First-principles data

We ran r2SCAN+rVV10 on C12H11CuIN3S2 in P-1 and found that its formation energy per atom is 0.01 eV atom⁻¹.
When Hf3VC4 in Pm-3m is calculated with PET-OMAD-S (machine-learned potential), the frequency of the lowest Γ-point optical mode (negative values denote imaginary frequencies) is 123.9 cm-1.
We ran r2SCAN+rVV10 on TlRhCl6 in C2 and found that its main component V_zz of the EFG tensor at Tl is 9.88 ×10²¹ V/m², its EFG asymmetry parameter η at the Tl site is 0.27, its main component V_zz of the EFG tensor at Rh is -0.66 ×10²¹ V/m² and its EFG asymmetry parameter η at the Rh site is 0.22.
We ran r2SCAN on Ba4Ir3Ag in Pm and found that its σ_abs/V for a small spherical nanoparticle in water at λ = 400–700 nm is 14 μm²/μm³ and its σ_abs/V for a small spherical nanoparticle in water at λ = 700–1350 nm is 5.8 μm²/μm³.
When Cu(111) on Na2O(110) (antifluorite structure) is calculated with r2SCAN+rVV10 with HSE06 band edges, the Schottky barrier to the conduction band is 1.02 eV.
When Rh(001) on KTaO3(110) (cubic perovskite structure) is calculated with r2SCAN+rVV10 (remark: this method failed a lab check: a work of adhesion's change between two substrates), the work of interfacial separation per unit area is 1.36 J m⁻², the metal–substrate work of adhesion W_a (not exceeding 2σ_metal) is 1.36 J m⁻² and the contact angle (CA) is 124 °.
We ran HSE06 on Cl on O's site in amorphous Y2O3 (mean over sites) (remark: this method missed its lab check; a learned potential made the glass; only 2 of 6 sites gave a value) and found that its ε_vert(0→+1) − E_VBM is 3.40 eV and its 0 → +1 charge transition level below the conduction band bottom, atoms fixed in the relaxed structure of charge state 0 is 1.86 eV.
When SrZrGe2O7 in C2 is calculated with r2SCAN, the second-order elastic constant C44 is 64.8 GPa, the second-order elastic constant C55 is 76.8 GPa, the second-order elastic constant C66 is 47.6 GPa, the second-order elastic constant C15 is -4.1 GPa, the second-order elastic constant C25 is 39.8 GPa and the second-order elastic constant C35 is 23.3 GPa.
When Ca 2p core electrons in CaCu2O3 in Pmmn (reference: calcium, in space group 225) is calculated with r2SCAN, the E_B measured from E_VBM is 344.51 eV, the XPS binding energy shift is -1.69 eV, the initial-state core-level shift is -3.89 eV and the screening contribution to ΔE_B is 2.20 eV.
We ran PET-MAD-S 1.6 (machine-learned potential) on CdHg2S2Se in Cmc21 and found that its bulk modulus B is 53 GPa.
We ran r2SCAN on La4Pt2Cu5 in P2/m and found that its La 5d projected DOS at the Fermi level (states/eV per La atom) is 0.95, its La 4f projected DOS at the Fermi level (states/eV per La atom) is 0.091, its Pt 5d projected DOS at the Fermi level (states/eV per Pt atom) is 0.15 and its Cu 3d projected DOS at the Fermi level (states/eV per Cu atom) is 0.070.
When Cu2CrSe4 in I-42m (-1% uniaxial strain along [001]) is calculated with r2SCANh, the computed E_gap is 0.79 eV.
We ran r2SCAN shifted to the HSE06 gap on K2UAs2O9 in Pmmn and found that its direct absorption onset at α = 1 μm⁻¹ is 4.98 eV, its computed optical absorption onset relative to E_g is 0.27 eV, its direct absorption onset at α = 10 μm⁻¹ is 5.87 eV, its linear absorption coefficient (direct transitions, 589 nm) is 0.00 per μm and its maximum theoretical PV efficiency for a 0.5-micrometer-thick absorber (direct absorption only) is 0.0 %.
When MgGa2Te4 in R-3m is calculated with r2SCAN+rVV10, the bulk modulus divided by modulus of rigidity is 1.79, the longitudinal sound velocity is 3.16 km/s, the shear-wave speed c_s is 1.79 km/s, the average acoustic velocity is 1.99 km/s, the T_D is 189 K and the κ_min is 0.38 W/(m K).
We ran r2SCAN on Gd2Re2Si2B in C2/m and found that its B quadrupolar coupling constant C_Q (absolute value) is 2.06 MHz and its highest ν_NQR(B) is 1.08 MHz.
We ran r2SCAN with HSE06 band edges on As on Ge's site in ScGeSbO6 in P42nm (in the growth that favours it most) and found that its defect formation energy at mid-gap is 0.09 eV.
When amorphous Al0.57Mg0.33Si0.1O1.385 is calculated with r2SCAN+rVV10 (remark: a learned potential made the glass; this method failed its lab check; its conductivities tend to be low), the k_AF (T = 100 K) is 0.575 W/(m K), the k_AF (T = 150 K) is 0.889 W/(m K), the k_AF (T = 200 K) is 1.12 W/(m K), the k_AF (T = 250 K) is 1.28 W/(m K), the k_AF (T = 400 K) is 1.54 W/(m K) and the k_AF (T = 500 K) is 1.62 W/(m K).
We ran r2SCAN with HSE06 band edges on Al on Sn's site in Be2Sn2As3P in C2 (in the growth that favours it most) and found that its defect formation energy at mid-gap is 0.16 eV.
We ran HSE06 on Cl on O's site next to Zr on Al's site in α-Al2O3 in R-3c (remark: Cl_O–Zr_Al(-2) has rearranged away from the named sites; the host may rearrange around Cl_O–Zr_Al(-2); some electrons of Cl_O–Zr_Al(-3) may be the host's own) and found that its (2-/3-) defect level above the top of the valence band is 8.08 eV and its (2-/3-) defect level below the bottom of the conduction band is 0.02 eV.
We ran r2SCAN on Be4Te3Se in Amm2 (+3% biaxial strain in the (010) plane, other dimensions held) and found that its frequency of the lowest Γ-point optical mode (negative values denote imaginary frequencies) is 36.47 cm-1.
We ran r2SCAN+D3(BJ) on the point defect In_Sn in Hf2ZrSnSe8 in P3m1 (1 in 4) and found that its maximum atom-resolved spin moment is 0.118 μ_B.
We ran r2SCAN on CsCdH3 in Pm-3m and found that its density of states within about 0.2 eV of the Fermi energy is 0.061 states/eV per atom.
We ran r2SCAN+rVV10 on PdPtTe3 in R-3m and found that its magnetic moment is 0.00 μ_B/atom.
When YInGa2N4 in I-4 (-3.6% biaxial strain in the (001) plane) is calculated with WC, the computed E_gap is 1.41 eV.
We ran r2SCAN on CuAg8Zn2 in C2/m and found that its avg. Bader charge (Cu) is 0.12 e, its avg. Bader charge (Ag) is -0.09 e and its avg. Bader charge (Zn) is 0.31 e.
We ran HSE06 on KAgZn2Cl6 in C2/c and found that its computed E_gap is 4.30 eV.
When Mn3Fe2 in R-3m is calculated with r2SCAN, the bulk modulus B is 100 GPa.
When Bi2OSF2 in Pmc21 is calculated with r2SCAN+rVV10, the slope of E_g versus pressure is -26.0 meV/GPa, the computed dE_g/d ln V is 1.08 eV, the computed dE_g^dir/d ln V is 1.38 eV and the bulk modulus −V(∂P/∂V) is 41.7 GPa.
We ran r2SCAN on EuAg2Si2 in I4/mmm and found that its magnetic moment is 0.00 μ_B/atom.
When electrons as charge carriers in SrLaScO4 in Cmc21 is calculated with r2SCAN + SOC, the S (600 K, doping 1e+18 cm⁻³) is -628 μV/K, the S (600 K, doping 1e+19 cm⁻³) is -430 μV/K, the S (600 K, doping 1e+20 cm⁻³) is -238 μV/K and the S (600 K, doping 1e+21 cm⁻³) is -82 μV/K.
When MgCd2Hg2Se5 in I-4m2 (-3.6% uniaxial strain along [110], other dimensions held) is calculated with HSE06 (remark: without LO-TO splitting), the maximum zone-center phonon frequency (no LO-TO splitting) is 310 cm-1.
We ran r2SCAN on Sc6Rh2Ga in Immm and found that its N(E_F) is 0.93 per eV per atom.